{"compound": "hcp Rh", "method": "DFT (PBEsol)", "cell volume V [Å³]": 27.36, "number of atoms in the cell": 2}
{"compound": "Tm2CrFeB4", "space_group": "Pmmn", "method": "DFT (PBE)", "cell volume V (16 atoms) [Å³]": 201.0}